Simulation summary

Compound & Space group & Case & Functional & Remark & Kinetic barrier to dissociative adsorption of N$_2$ gas with the r2SCAN meta-GGA [eV] & ΔE‡_diss(N$_2$*, r²SCAN) [eV] & r2SCAN transition-state energy for N$_2$ dissociation [eV] & E$_{ads}$(dissociated N$_2$, adjacent fragments, r2SCAN) [eV] \\
\hline
VNi12CuZn2 & I4/mmm & (111) surface & DFT (r2SCAN) & on (111), next to Ni and V & 0.30 & 0.96 & 0.30 & -1.68 \\